| compound | space group | case | experimental value | functional | remark | result |
|---|---|---|---|---|---|---|
| TiO₂ | C2/m, #12 | - | TiO2 (phase not stated): band gap 3.0 eV (298 K) | DFT-HSE06 | - | theoretical band gap 4.5 eV |
| SrBiSb | P2₁/m, #11 | - | - | r2SCAN+rVV10 | - | nearest neighbours (Sb–Sb) 2.93 Å; nearest neighbours (Bi–Bi) 3.10 Å; nearest neighbours (Sr–Sb) 3.41 Å |
| shandite Co₃InSnS₂ | - | - | - | DFT-r2SCAN | - | electron density of states mass 8.8 m_e; effective density of conduction states at 300 K 6.5e+20 per cm³; distance to the next conduction band 0.21 eV; hole mass 1.0 m_e; hole density of states mass 2.3 m_e; effective density of valence states at 300 K 8.7e+19 per cm³ |
| CaSn₅Se₆ | C2/m, #12 | conduction electrons | - | r2SCAN with spin–orbit coupling | The undoped crystal's own electrons and holes change the coefficient by 10 μV/K or more up to 10¹⁹ per cm³ at 600 K and up to 10¹⁹ at 900 K, and the second set's often at heavier doping and lower temperature too. Those values hang on the gap, and on giving electrons and holes the same relaxation time. r2SCAN usually makes a gap too narrow. HSE06 gives these bands a gap of 0.35 eV | Seebeck coefficient at 900 K (doping 1e+18 per cm³) -2 μV/K; Seebeck coefficient at 900 K (doping 1e+19 per cm³) -152 μV/K; Seebeck coefficient at 900 K (doping 1e+20 per cm³) -203 μV/K; Seebeck coefficient at 900 K (doping 1e+21 per cm³) -77 μV/K |
| C₈H₁₈Cl₂Cu₂S₂ | P2₁/c, #14 | - | - | r2SCAN with spin–orbit coupling | - | valence spin splitting 0.00 meV; valence spin splitting coefficient α 0.00 eV Å; conduction spin splitting 0.00 meV; conduction spin splitting coefficient α 0.00 eV Å |
| K2Ga2Sn | I4/mmm | - | - | DFT-r2SCAN | - | mean interband ε2 from 800 to 2500 nm 14 |
| Ga₃Ge | P6₃/mmc, #194 | - | - | DFT-r2SCAN | - | interband ε2 (3 eV) 4.6; interband ε2 (5 eV) 1.3 |
| Sn₂TeS₆ | P3̄1m, #162 | - | - | r2SCAN and r2SCAN+rVV10 | - | electronic permittivity 9.01; ionic permittivity 23.6; refractive index 3.00; birefringence 0.899; reflectance below the gap 0.250; electronic polarisability 37.2 Å³ per formula unit |
| rhombohedral LaAlO3 | R-3c | at 600 K | - | DFT-r2SCAN | - | lattice thermal conductivity (a) 5.1 W/(m K); lattice thermal conductivity (b) 5.1 W/(m K); lattice thermal conductivity (c) 6.0 W/(m K) |
| ordered Sr₂.₅Ca₀.₅Sb₂ | C2/m, #12 | - | - | r2SCAN+rVV10 | - | shear modulus 13.2 GPa; Young's modulus 34.5 GPa; Poisson ratio 0.30; density 4.24 g/cm³; hydrostatic bulk modulus 25.8 GPa; universal anisotropy index 4.1 |
| Sr2RhInN | P4/mmm | - | - | DFT-r2SCAN | - | absorption of a small sphere in water (400 to 700 nm) 33 μm²/μm³; absorption of a small sphere in water (700 to 1350 nm) 7.3 μm²/μm³ |
| AsPSe₃ | Ima2, #46 | - | - | r2SCAN+rVV10 | - | energy above hull 177 meV/atom; cohesive energy 2.87 eV/atom; density 2.95 g/cm³ |
| CsKCl6 | P2/m | - | - | r2SCAN+rVV10 | - | electron mass (at 13° from [101]) 0.82 m_e; electron mass (along b) 13 m_e; electron mass (at 12° from [10−1]) 15 m_e |
| CdTe | Pnma, #62 | - | CdTe (F-43m): refractive index 2.67 (below the gap); CdTe (phase not stated): refractive index 2.6593 (at 6000 nm, 80 K) | r2SCAN+rVV10 shifted to the HSE06 gap | - | refractive index at 589 nm (along a) 3.18; refractive index at 589 nm (along b) 3.36; refractive index at 589 nm (along c) 3.48 |
| SrLaFeRuO₆ | Pc, #7 | - | - | r2SCAN+U | without LO-TO splitting | highest zone-center phonon 700 cm⁻¹ |
| MgLu₂S₃ | P3̄m1, #164 | - | - | HSE03 | - | elastic constant C33 143.7 GPa; elastic constant C44 65.41 GPa; Poisson's ratio (Hill average) 0.279; longitudinal speed of sound in a polycrystal 4.763 km/s; transverse speed of sound in a polycrystal 2.638 km/s; elastic Debye temperature 327.8 K |
| Sc2Ti3Si4 | P21/c | - | - | DFT-r2SCAN | - | nearest neighbours (Si–Si) 2.42 Å; nearest neighbours (Ti–Si) 2.52 Å; nearest neighbours (Sc–Si) 2.72 Å |
| Sr₃Al₂WO₉ | P3̄m1, #164 | calculated at 600 K | - | DFT-r2SCAN | - | lattice thermal conductivity (a) 4.5 W/(m K); lattice thermal conductivity (b) 4.5 W/(m K); lattice thermal conductivity (c) 4.5 W/(m K) |
| PtC₁₀N₂H₈Cl₂F₂ | P1̄, #2 | - | - | r2SCAN with spin–orbit coupling | - | valence spin splitting 0.00 meV; valence spin splitting coefficient α 0.00 eV Å; conduction spin splitting 0.00 meV; conduction spin splitting coefficient α 0.00 eV Å |
| ordered Sn₀.₁₂₅Ge₀.₈₁₂₅Si₀.₀₆₂₅ | Cm, #8 | neutral interstitial tin, 32-atom supercell, referenced to the pure elements | - | DFT-PBEsol | doubtful: it relaxed to a cell whose proportions differ from the given one's by over 8% | formation energy 2.9 eV |
| BeZn₄S₅ | I4̄m2, #119 | under biaxial strain of +2.4% in the (001) plane | - | DFT-HSE06 | - | lowest optical phonon at the zone centre (negative if imaginary) 73.99 cm⁻¹ |
| Cs₂NaAsF₆ | Fm3̄m, #225 | - | - | r2SCAN shifted to the HSE06 gap | - | onset of direct absorption at 10 per μm 6.13 eV; direct absorption at 589 nm 0.00 per μm; efficiency of an ideal solar cell 0.5 μm thick by direct absorption 0.0 % |
| UPt5 | F-43m | - | - | DFT-r2SCAN | - | density 19.3 g/cm³ |
| Sc2HfCu | P4/mmm | - | - | DFT-HSE06 | - | density of states within about 0.2 eV of the Fermi level 0.897 states/eV per atom; mean Fermi velocity 3.006 10⁵ m/s; shear modulus (Hill average) 41.06 GPa; Young's modulus (Hill average) 105.5 GPa; elastic constant C11 145.8 GPa; elastic constant C12 39.34 GPa |